scandium aluminum telluride (Sc6AlTe2) (space group #189) / r2SCAN / ρ × λ (worst axis): 63.3 ×10⁻¹⁶ Ω m² / current spin polarisation P: 24 %
La4YSb5 (space group I4/m) / r²SCAN+rVV10 / L* value: 67 / redness (a*): -1 / CIELAB b*: -1 / C* value in CIELAB color space: 1
NbSe2Cl2 (space group #2) / a photodiode's simulation (drift-diffusion, with HSE06's gap and AMSET on r²SCAN's bands) / photodiode 3 dB bandwidth: 0.63 GHz / bandwidth-efficiency product (BEP): 0.63 GHz / saturation photocurrent density: 19.7 A/cm² / quantum efficiency at a wavelength of 355 nm: 100 %
calcium lanthanum indium oxide (CaLa2InO) (space group #123) / r²SCAN+rVV10 / R(450 nm): 48 % / R(550 nm): 50 % / R(633 nm): 54 % / R(650 nm): 53 %
La3Pt4In2Ge2 (space group P-3m1) / r2SCAN / real part of the dielectric function at 633 nm: -4.2 / imaginary part of the dielectric function at 633 nm: 14
calcium mercury chloride (CaHg2Cl6) (space group #2) / r²SCAN+rVV10 / calculated minimum vertical gap between the valence and conduction bands: 3.11 eV / calculated Eg (with SOC): 3.09 eV
lead gallium oxide (PbGa2O4) (space group #40) / r²SCAN shifted to the HSE06 gap / long-wavelength refractive index: 1.93 / ion-clamped dielectric constant: 3.72 / n(589 nm): 1.98 / Δn (long-wavelength limit): 0.034 / double refraction for 589 nm light: 0.035 / Abbe number Vd: 27
rubidium lithium mercury bromide (RbLi3Hg4Br12) (space group #155) / r²SCAN+rVV10 / Bader partial charge averaged over Rb sites: 0.87 e / Bader partial charge averaged over Li sites: 0.91 e / Bader partial charge averaged over Hg sites: 0.70 e / Bader partial charge averaged over Br sites: -0.53 e
cesium copper silver phosphide (Cs4CuAgP2) (space group #12) / r²SCAN+rVV10 / zz component of the Cs electric-field-gradient tensor in its principal axis system: -7.54 ×10²¹ V/m² / (Vxx − Vyy)/Vzz at the Cs site: 0.18 / Cs quadrupolar coupling constant CQ (absolute value): 0.626 MHz / highest pure quadrupole resonance frequency of cesium: 0.134 MHz / zz component of the Cu electric-field-gradient tensor in its principal axis system: -10.3 ×10²¹ V/m² / (Vxx − Vyy)/Vzz at the Cu site: 0.12
Fe-Co-Al compound FeCo2Al3 (space group #139) / r2SCAN / bulk modulus B0: 199 GPa
La-Cu-Sn compound LaCu2Sn (space group #194) / r2SCAN / N_5d(EF) of La in states/(eV·La atom): 1.66 / N_4f(EF) of La in states/(eV·La atom): 0.11 / N_3d(EF) of Cu in states/(eV·Cu atom): 0.17 / N_5s(EF) of Sn in states/(eV·Sn atom): 0.023 / N_5p(EF) of Sn in states/(eV·Sn atom): 0.73
YAgSn2Se4 (space group P2/m) / r²SCAN + spin-orbit coupling (remark: The undoped crystal's own electrons and holes change the coefficient by 10 μV/K or more up to 10¹⁸ per cm³ at 600 K and up to 10¹⁹ at 900 K, and the second set's often at heavier doping and lower temperature too. Those values hang on the gap, and on giving electrons and holes the same relaxation time. r2SCAN usually makes a gap too narrow. HSE06 gives these bands a gap of 0.90 eV) / intrinsic Seebeck coefficient at room temperature with DOS scattering: -371 μV/K / intrinsic Seebeck coefficient at 900 K with DOS scattering: 82 μV/K
barium yttrium silver selenide (BaYAgSe3) (space group #63), Sr_Ag defect / r²SCAN+rVV10 with HSE06 band edges / transition level ε(1+/0) measured from the VBM: 2.03 eV / transition level ε(1+/0) measured down from the CBM: 0.04 eV
rubidium gallium hydride (Rb8Ga5H15) (space group #203) / r2SCAN / C11: 23.4 GPa / C12: 7.7 GPa / C44: 10.1 GPa
V15WFe32Al16 (space group Im-3m) / r2SCAN / calculated bandgap energy: 0.0 eV
strontium iron tungsten oxide (Sr5Fe3W2O15) (space group #87) / r²SCAN+U / d(log moment)/d(log volume): -0.09 / B: 156 GPa